crystal  symmetry  functional  remark  result
Mg3Hf4Zr2  P-1  PBEsol  -  cell volume V 200.1 Å³; number of formula units Z 1
Cu3Mn4ThO12  Im-3  r2SCAN  -  cell volume V (40 atoms) 394.8 Å³; volume per atom 9.870 Å³
CsCu2Cl3  Cmcm  PBE  -  cell volume V (Z = 4) 680.7 Å³; volume per atom 28.36 Å³
Au3Cu  Cmmm  PET-OMat-S (machine-learned potential)  -  cell volume V 131.4 Å³; number of formula units Z 2
CsRb2Au3As2  R-3m  PET-OMAD-S+D3(BJ) (machine-learned potential)  -  cell volume V (hexagonal axes, Z = 3) 653.7 Å³
NbPtGe  Pnma  MACE-MPA-0 (machine-learned potential)  -  cell volume V (Z = 4) 192.2 Å³; volume per atom 16.02 Å³
MgZnO2  P3m1  B3LYP  -  cell volume V 48.44 Å³; number of formula units Z 1
PtCo2Al6  Immm  PET-OMat-S (machine-learned potential)  -  cell volume V 286.4 Å³; number of atoms in the cell 18
IrCoNiSi6  Imm2  PBEsol  -  cell volume V 243.5 Å³; number of formula units Z 2
Pt3Ni5  Cmmm  EAM (force field)  -  cell volume V 192.0 Å³; number of atoms in the cell 16; volume per atom 12.00 Å³
Ni6Sb2P  P-62m  r2SCAN  -  cell volume V (Z = 1) 120.7 Å³
AgInPt3O8  R3m  PW91  -  cell volume V (hexagonal axes, Z = 3) 519.1 Å³
Sc4TaN5  R-3m  r2SCAN  -  cell volume V (hexagonal axes, 30 atoms) 333.6 Å³
ZnPtAgGa  F-43m  PBEsol  -  cell volume V 241.6 Å³; number of formula units Z 4; volume per atom 15.10 Å³
VZn3Pt5  Imm2  r²SCAN+rVV10  doubtful: the cells may be in different spin or electronic states, so their differences needn't come from the stated change  cell volume V 258.0 Å³; number of atoms in the cell 18; volume per atom 14.33 Å³
MgCd3Te4  I-42m  PBEsol  -  cell volume V 544.0 Å³; number of atoms in the cell 16
GaSi4As  P212121  r²SCANh  -  cell volume V (Z = 4) 517.9 Å³; volume per atom 21.58 Å³
Yb3InC  Pm-3m  SevenNet-0 (machine-learned potential)  -  cell volume V 129.9 Å³; number of atoms in the cell 5; volume per atom 25.98 Å³
S  C222_1  HSE06+D3  -  cell volume V (8 atoms) 224.1 Å³
KCu4AsS4  P2_1  optB88-vdW  -  cell volume V 394.6 Å³; number of atoms in the cell 20
CsCd4N2As  P4/mmm  WC  -  cell volume V 174.3 Å³; number of atoms in the cell 8
SrPbHf2O6  P4_2/mcm  LDA  -  cell volume V (20 atoms) 265.3 Å³; volume per atom 13.26 Å³
NbMo4  R-3m  r²SCAN-L  -  cell volume V (hexagonal axes, Z = 3) 243.1 Å³
CaZn3In4N4  I4mm  r2SCAN  -  cell volume V 399.3 Å³; number of formula units Z 2; volume per atom 16.64 Å³